Within r2SCAN+rVV10, against HSE06's band edges, Sb incorporated on the Te sublattice (Sb_Te) in ZnBe2Te3 (#169) is found to have a defect's acceptor level, above the valence-band top of 0.62 eV, a defect's deepest level, from the nearer band edge of 0.62 eV, a peak energy of the acceptor's emission of 1.95 eV and a defect's classical barrier to capture of 4.48 eV.

Tl incorporated on the Ge sublattice (Tl_Ge) in GeAs2Se4 (#166) was studied in a hydrogen-like model (on r2SCAN+rVV10's band mass) (remark: a hydrogen-like estimate), where its defect's acceptor level, above the valence-band top equals 0.00 eV and its defect's deepest level, from the nearer band edge equals 0.00 eV.

Lu incorporated on the Sn sublattice (Lu_Sn) in Cd2SnSiP4 (#82) was studied in a hydrogen-like model (on r2SCAN's band mass) (remark: a hydrogen-like estimate), where its defect's acceptor level, above the valence-band top equals 0.03 eV and its defect's deepest level, from the nearer band edge equals 0.03 eV.